Calculated properties

r2SCAN predicts that Hg2SnF6 [No. 139] has a net spin moment of 0.0 μB/atom.
HSE (33% exact exchange) with PBEsol spin-orbit shift predicts that GaSb–GaAs alloy (20% GaAs) doped with Zn to 10^19.2 cm⁻³ and grown at 680 °C at anion share 0.42 has an acceptor ionisation energy of 0.0132 eV.